r2SCAN gives orthorhombic AcYO2Cl2 in #74 a cell volume of 473.3 Å³ and a number of formula units Z of 4.
PET-OMAD-S (machine-learned potential) gives cubic GaPtSc2 in #225 a unit-cell volume (16 atoms) of 283.5 Å³.
MACE-MPA-0 (machine-learned potential) predicts that monoclinic ZrHf2GeO8 in #10 has a unit cell volume of 145.2 Å³ and a number of atoms in the cell of 12.
PBEsol predicts that trigonal Al4In2P3Sb3 in #156 has a unit cell volume of 315.2 Å³, a number of formula units Z of 1 and a volume per atom of 26.26 Å³.
r2SCAN+rVV10 gives orthorhombic PbGeTeSe in #31 a unit cell volume (Z = 2) of 227.0 Å³.
PET-OMat-S+D3(BJ) (machine-learned potential) predicts that tetragonal copper cadmium germanium selenide has a unit cell volume (Z = 2) of 365.8 Å³.
PBE predicts that orthorhombic ScCoO3 in #62 has a cell volume V of 189.0 Å³, a number of formula units Z of 4 and a volume per atom of 9.450 Å³.
r2SCAN predicts that Nb3V2Ga3H in P63/mcm has a unit-cell volume (Z = 2) of 253.4 Å³.